Computed values

crystal & space group & system & experimental value & theory & remark & result \\
\hline
Rb2Y2ZrS6 & C2/m & - & - & r²SCAN+rVV10 & - & me*[010] 0.49 m_e; conduction-band effective mass 7° off the bc-plane normal 0.88 m_e; electron effective mass in a direction tilted 7 degrees from the c axis 1.8 m_e \\
Mn5Ge3 & C2/c & - & Mn5Ge3 (P63/mcm): saturation magnetisation = 1.343 T (bulk material) & r2SCAN & - & μ_0M_s 1.63 T; spin polarization P at the Fermi energy -45 % \\
Co2Ti4N3 & P4/mmm & - & - & PBEsol & - & D_calc 6.34 g/cm³; decomposition energy ΔEd (compound minus competing phases) 42 meV per atom; N(EF) 0.50 per eV per atom \\
TaV5Sn2 & P-4m2 & 119Sn Mössbauer effect & - & r2SCAN & - & Sn IS vs. CaSnO3 or SnO2 1.41 mm/s \\
(010) Pd2AsTe surface & P2_1/c & 16.1 Å thick & - & r2SCAN & - & surface formation energy 0.69 J/m^2 \\
ferroelectric NaNO2 & - & - & optical gap = 3.14 eV (single crystal, 298 K, approximate, optical absorption edge) & LDA & - & computed smallest direct gap 2.484 eV \\
CeYSbI2 & P3m1 & - & - & r²SCAN+rVV10 & - & mean atomic volume 36.4 Å³/atom \\
CsNiMnCl6 & C2 & - & - & r²SCAN+U+rVV10 & - & largest on-site spin moment (sphere-integrated) 3.80 μB \\
TaNbN2 & Pmm2 & - & - & PET-MAD-S 1.6 (machine-learned potential) & without LO-TO splitting & ω_max(Γ) 620 cm^-1 \\
CsAu2AsS4 & I222 & - & - & HSE06 & - & computed smallest direct band-gap energy Eg,dir 2.23 eV; computed band gap including spin-orbit coupling 2.16 eV; computed spin-orbit-corrected direct band-gap energy 2.16 eV \\
HgSb2Se2Cl2 & C2/m & - & - & PBEsol & doubtful & hole effective mass (harmonic mean over directions) 0.414 m_e \\
Mo4Si2CN & P-3m1 & - & - & r2SCAN & - & softest optical mode frequency at q = 0 (negative if unstable) 35.64 cm^-1 \\